Sr3SbAs2 [P-62m] by r2SCAN+rVV10 => unsigned quadrupole coupling constant (QCC) of As 256 MHz, highest As NQR frequency 128 MHz
monoclinic SrGeV2O8 [No. 12] by r2SCAN meta-GGA => unsigned quadrupole coupling constant (QCC) of Ge 3.99 MHz, highest Ge NQR frequency 0.665 MHz, principal component of the electric field gradient at the vanadium site 1.28 ×10²¹ V/m², η_Q(V) 0.16, unsigned quadrupole coupling constant (QCC) of V 1.61 MHz, highest V NQR frequency 0.344 MHz
tetragonal Mg6CuIn [No. 139] by r2SCAN meta-GGA => unsigned quadrupole coupling constant (QCC) of In 20.1 MHz, highest In NQR frequency 3.36 MHz
monoclinic LiGd2RhO6 [No. 14] by r2SCAN meta-GGA => unsigned quadrupole coupling constant (QCC) of Gd 401 MHz, highest Gd NQR frequency 206 MHz, principal component of the electric field gradient at the rhodium site 12.2 ×10²¹ V/m², η_Q(Rh) 0.30